Simulation summary

We ran r²SCAN+rVV10 on amorphous Hf–La–Si–Ba–O–N (21.6 at.% Hf, 10.4 at.% La, 3 at.% Si, 2.2 at.% Ba, 53.9 at.% O and 8.8 at.% N) (remark: a learned potential made the glass) and found that its S_vib at T = 300 K is 2.68 k_B per atom and its phonon zero-point energy is 64.2 meV/atom.
We ran r²SCAN on GaZn₂Au₂Sc [P-3m1] and found that its energy above the hull (EAH) is 66 meV/atom, its atomisation energy per atom is 3.21 eV/atom, its N(EF) is 0.34 per eV per atom, its unenhanced Sommerfeld coefficient γ is 4.74 mJ/(mol K²), its crystallographic density Dx is 10.47 g/cm³ and its formation enthalpy with spin-orbit coupling is -0.452 eV/atom.
When PdSr₆Sb₂ [P-62m] is calculated with r²SCAN+rVV10, the energy above the hull (EAH) is 79 meV/atom, the atomisation energy per atom is 3.21 eV/atom, the N(EF) is 0.40 per eV per atom, the unenhanced Sommerfeld coefficient γ is 8.46 mJ/(mol K²), the crystallographic density Dx is 4.55 g/cm³ and the formation enthalpy with spin-orbit coupling is -0.795 eV/atom.
We ran r²SCAN on Sc3S4 [I4/mmm] and found that its energy above the hull (EAH) is 49 meV/atom, its atomisation energy per atom is 5.58 eV/atom, its N(EF) is 0.26 per eV per atom, its unenhanced Sommerfeld coefficient γ is 4.34 mJ/(mol K²) and its crystallographic density Dx is 3.17 g/cm³.
When Ti4CrCo3 [P4/mmm] is calculated with r²SCAN, the energy above the hull (EAH) is 18 meV/atom, the atomisation energy per atom is 4.84 eV/atom, the N(EF) is 0.55 per eV per atom, the unenhanced Sommerfeld coefficient γ is 10.32 mJ/(mol K²) and the crystallographic density Dx is 6.43 g/cm³.
When PtNiMg₄S₈ [C2/m] (uniaxial [100] strain of -1.6%) is calculated with PBEsol+DMFT, the electronic specific heat coefficient Cel/T is 8.83 mJ/(mol K²).
When Ta₄SiC₂P [P-6m2] is calculated with r²SCAN, the energy above the hull (EAH) is 45 meV/atom, the atomisation energy per atom is 7.59 eV/atom, the N(EF) is 0.25 per eV per atom, the unenhanced Sommerfeld coefficient γ is 4.80 mJ/(mol K²), the crystallographic density Dx is 12.31 g/cm³ and the formation enthalpy with spin-orbit coupling is -0.701 eV/atom.
When GaCo₈Mn₄Si₃ [R-3m] is calculated with r²SCAN, the energy above the hull (EAH) is 0.0 meV/atom, the atomisation energy per atom is 4.65 eV/atom, the N(EF) is 0.36 per eV per atom, the unenhanced Sommerfeld coefficient γ is 13.6 mJ/(mol K²) and the crystallographic density Dx is 7.97 g/cm³.
We ran PBEsol+DMFT on FeAgS₂ [P6₃/mmc] and found that its electronic specific heat coefficient Cel/T is 43.28 mJ/(mol K²).
When Zn₃Pd₄Fe [P4/mmm] is calculated with r²SCAN, the energy above the hull (EAH) is 18 meV/atom, the atomisation energy per atom is 3.65 eV/atom, the N(EF) is 0.40 per eV per atom, the unenhanced Sommerfeld coefficient γ is 7.52 mJ/(mol K²) and the crystallographic density Dx is 10.13 g/cm³.
When amorphous Ti–Ta–Al–O (17 at.% Ti, 11.5 at.% Ta, 3.5 at.% Al and 68 at.% O) is calculated with r²SCAN+rVV10 (remark: a learned potential made the glass), the S_vib at T = 300 K is 2.19 k_B per atom and the phonon zero-point energy is 75.3 meV/atom.
When V₂TaN [C2/m] is calculated with PBEsol+DMFT, the electronic specific heat coefficient Cel/T is 7.100 mJ/(mol K²).
When AuSrBaAs [F-43m] is calculated with GGA-PBEsol, the lowest q = 0 optical phonon frequency ν_opt (minus sign if imaginary) is 59.59 cm-1, the mean linear thermal expansivity at 300 K is 17.72 ppm/K, the macroscopic Grüneisen parameter at 300 K is 1.652, the constant-pressure heat capacity at 300 K is 100.84 J/(mol K), the entropy at 298.15 K is 200.52 J/(mol K) and the birefringence (ne − no) is 0.000.
We ran r²SCAN on AgSr₆Ba₂ [Fm-3m] and found that its energy above the hull (EAH) is 13 meV/atom, its atomisation energy per atom is 2.03 eV/atom, its N(EF) is 1.09 per eV per atom, its unenhanced Sommerfeld coefficient γ is 23.22 mJ/(mol K²) and its crystallographic density Dx is 3.03 g/cm³.
We ran r²SCAN on CuBaP [P-6m2] and found that its vibrational entropy at 50 K is 13.5 J/(mol K), its vibrational entropy at 100 K is 41.1 J/(mol K), its vibrational entropy at 200 K is 83.1 J/(mol K), its vibrational entropy at 298 K is 111.0 J/(mol K), its vibrational entropy at 600 K is 161.7 J/(mol K) and its vibrational entropy at 1000 K is 199.8 J/(mol K).
We ran r²SCAN on CuRh₂Mg₃ [Cmmm] and found that its energy above the hull (EAH) is 0.0 meV/atom, its atomisation energy per atom is 3.72 eV/atom, its N(EF) is 0.19 per eV per atom, its unenhanced Sommerfeld coefficient γ is 2.70 mJ/(mol K²) and its crystallographic density Dx is 6.41 g/cm³.
When the (001) surface plane of RhLaSi [P2₁3] (12.7 Å slab) is calculated with PBEsol+DMFT, the electronic specific heat coefficient Cel/T is 4.878 mJ/(mol K²).
When In₄AuAg [P4/mmm] is calculated with r²SCAN, the energy above the hull (EAH) is 4 meV/atom, the atomisation energy per atom is 2.83 eV/atom, the N(EF) is 0.32 per eV per atom, the unenhanced Sommerfeld coefficient γ is 4.56 mJ/(mol K²), the crystallographic density Dx is 8.86 g/cm³ and the formation enthalpy with spin-orbit coupling is -0.193 eV/atom.
We ran PBEsol+DMFT at 600 K with a fixed double counting, paramagnetic on CaCu5-type Ni₅Y and found that its charge gap of the paramagnetic DMFT solution is 0.0 eV, its ratio of the DMFT effective mass to the band mass is 1.68, its Sommerfeld constant per formula unit calculated within DMFT is 35.7 mJ/(mol K²), its highest DMFT-calculated instantaneous local moment along the quantization axis is 1.03 Bohr magnetons and its largest dynamically screened local magnetic moment along a single axis in the paramagnetic phase (DMFT) is 0.18 Bohr magnetons. Experiment gives Ni5Y (P6/mmm) a band gap of 0 eV (Haucke compound, a metal, no gap) and a Sommerfeld coefficient of 36.42 mJ/(mol K²) (Haucke compound, polycrystal, low-temperature calorimetry).
When amorphous Al–Sr–Zr–O (33.3 at.% Al, 5.3 at.% Sr, 2 at.% Zr and 59.3 at.% O) is calculated with r²SCAN+rVV10 (remark: a learned potential made the glass), the S_vib at T = 300 K is 1.84 k_B per atom and the phonon zero-point energy is 85.2 meV/atom.
When V₃WN₄ [Pmm2] (in the unit cell of WMo₃N₄) is calculated with PBEsol+DMFT, the electronic specific heat coefficient Cel/T is 10.392 mJ/(mol K²).
When MnCs₂F₆ [Fm-3m] is calculated with r²SCAN+U, the vibrational entropy at 50 K is 52.2 J/(mol K), the vibrational entropy at 100 K is 117.0 J/(mol K), the vibrational entropy at 200 K is 213.3 J/(mol K), the vibrational entropy at 298 K is 284.4 J/(mol K), the vibrational entropy at 600 K is 427.5 J/(mol K) and the vibrational entropy at 1000 K is 539.1 J/(mol K).
When AlTiC₂ [P4/mmm] is calculated with GGA-PBEsol, the lowest q = 0 optical phonon frequency ν_opt (minus sign if imaginary) is 214.0 cm-1, the mean linear thermal expansivity at 300 K is 8.305 ppm/K, the basal-plane linear expansion coefficient α⊥ at 300 K is 6.850 ppm/K, the αc at 300 K is 11.21 ppm/K, the macroscopic Grüneisen parameter at 300 K is 1.778 and the constant-pressure heat capacity at 300 K is 75.76 J/(mol K).
We ran PBEsol+DMFT on CoRuAs2 [P21/m] and found that its electronic specific heat coefficient Cel/T is 3.604 mJ/(mol K²).